DFT results

Calculations on BeZn$_2$SeTe$_2$ (P3m1, no. 156) with PBEsol+D3 yield a formation energy of -0.44 eV atom⁻¹.